First-principles data

crystal, space group, case, measured, method, remark, result
monoclinic Ga3AlNSbAs2, No. 6, -, -, r²SCAN, -, ΔHf -0.28 eV per atom
Pb2MgMnS2Br4, P21/c, -, -, r2SCAN+U+rVV10, -, density 5.57 g/cm³
rhombohedral AgBS2, No. 161, p-type conduction, -, r2SCAN+SOC, -, 300 K Seebeck coefficient when doped to 1e+18 carriers per cubic centimeter 619 μV K⁻¹; 300 K Seebeck coefficient when doped to 1e+19 carriers per cubic centimeter 421 μV K⁻¹; 300 K Seebeck coefficient when doped to 1e+20 carriers per cubic centimeter 226 μV K⁻¹; 300 K Seebeck coefficient when doped to 1e+21 carriers per cubic centimeter 61 μV K⁻¹
tetragonal CdSiAs2, No. 115, -, CdSiAs2 (I-42d): formation enthalpy -74.5 kJ/mol, r²SCAN, -, ΔHf -0.11 eV per atom
cubic cadmium telluride (100) with a tetragonal Ba2ZrO4(001) overlayer, -, -, -, r2SCAN+rVV10 with HSE06 band edges, -, hole barrier from Ba2ZrO4 into CdTe -1.72 eV; electron barrier from CdTe into Ba2ZrO4 1.60 eV
tetragonal intermetallic Ba2Ga5Sn3, No. 115, -, -, r²SCAN, -, mean Bader effective charge QB of Ba 1.27 e; mean Bader effective charge QB of Ga -0.30 e; mean Bader effective charge QB of Sn -0.35 e
Rb2MoBr2F4, I4/mmm, -, -, r2SCAN+U+rVV10 shifted to the HSE06 gap, -, n⊥c (λ = 589 nm) 1.62; nc(589 nm) 1.81
NaLiZnS2, P3m1, -, -, r²SCAN, -, mean atomic volume 18.1 Å^3/atom
orthorhombic C4H4I2ZnN2, No. 74, pressure: 6 GPa, -, HSE06+D3(BJ), -, electron effective mass m* 0.87 m0
monoclinic Ru2TiMoSi4 (ruthenium titanium molybdenum silicide), No. 6, -, -, TPSS, -, DOS near EF (about ±0.2 eV) 0.635 states/eV per atom
tetragonal BaLa2PdO5 (barium lanthanum palladium oxide), No. 127, -, -, r²SCAN, -, "pressure coefficient of the band gap dE_g/dP 22.0 meV/GPa; calculated volumetric deformation potential of the energy gap -2.71 eV; calculated direct band gap deformation potential ∂Eg,dir/∂ln V -2.58 eV; bulk modulus 123 GPa"
tetragonal intermetallic CrCo4, No. 87, (121) surface plane, -, r²SCAN, -, E_vac − EF 4.71 eV
monoclinic Ac4AuS7 (actinium gold sulfide), No. 12, -, -, r2SCAN+rVV10, -, "ε″ (interband, 3 eV) 2.3; ε″ (interband, 5 eV) 6.6"
PdSn/β-Ga2O3(001), -, -, -, r2SCAN with HSE06 band edges, this method failed its lab check, electron Schottky barrier 1.37 eV; hole Schottky barrier 2.81 eV
monoclinic BaMg2Si2O7, No. 15, electron carriers, -, HSE06+SOC, -, (S²σ/τ)_max at T = 300 K 2.7 ×10¹⁰ W/(m K² s); (S²σ/τ)_max at T = 600 K 7.6 ×10¹⁰ W/(m K² s); (S²σ/τ)_max at T = 900 K 14 ×10¹⁰ W/(m K² s)
tetragonal intermetallic Au4Cu3In, No. 139, "ε_[100] = +0.8%, uniaxial", -, r²SCAN, -, "DOS near EF (about ±0.2 eV) 0.319 states/eV per atom; uniaxial stress (+ tensile, − compressive) -0.204 GPa"
orthorhombic LaY2O4 (lanthanum yttrium oxide), No. 63, -, -, r²SCAN, -, longest O bond length in the first coordination shell 2.577 angstrom
monoclinic NaTlN (sodium thallium nitride), No. 12, -, -, r²SCAN, -, σ_abs/V for a small spherical nanoparticle in water at λ = 400–700 nm 19 μm²/μm³; σ_abs/V for a small spherical nanoparticle in water at λ = 700–1350 nm 5.5 μm²/μm³
trigonal Hf3C2P, No. 164, -, -, SevenNet-0 (machine-learned potential), -, ΔHf -1.11 eV per atom
orthorhombic CsMnPO3F3, No. 20, -, -, r2SCAN+U, -, me*[010] 4.5 m0; electron effective mass along a 6.2 m0
TaNbW14, Cmmm, -, -, r²SCAN, -, Ta-site Vzz -3.82 ×10²¹ V/m²; EFG asymmetry (Ta) 0.63; magnitude of e²qQ/h at the Ta site 293 MHz; highest Ta NQR frequency 60.2 MHz; Nb-site Vzz -1.51 ×10²¹ V/m²; EFG asymmetry (Nb) 0.64
rhombohedral Hf2Al4C5 (hafnium aluminum carbide), No. 166, -, -, r²SCAN, -, Hf-site Vzz 0.51 ×10²¹ V/m²; EFG asymmetry (Hf) 0.00; magnitude of e²qQ/h at the Hf site 41.3 MHz; highest Hf NQR frequency 8.85 MHz
orthorhombic F, No. 64, pressure: 4 GPa, -, B3LYP, -, calculated band gap Eg 6.34 eV
orthorhombic Cs8P2S, No. 71, -, -, r2SCAN+rVV10, -, formation energy relative to the convex hull 11 meV per atom; E_coh per atom 2.08 eV per atom; density 4.30 g/cm³